Calculated properties

1. Sr3Al2MoO9 (P-3m1), at 600 K: r²SCAN frequency below which heat is carried (50%) 101 cm-1, frequency below which heat is carried (90%) 375 cm-1
2. NbPt (Pmma, orthorhombic), uniaxial strain ∥ [001]: -1.6%: GGA-PBEsol lowest optical phonon at the zone centre (negative if imaginary) 84.43 cm⁻¹